DFT results

Formula; Space group; Case; Functional; Remark; (+/-) charge transition level above the VBM [eV]; (+/-) charge transition level below the CBM [eV]
ordered CdTe0.25Se0.75; Pmm2; F(Te); DD-RSH-CAM; further charges may be stable; 1.68; 0.02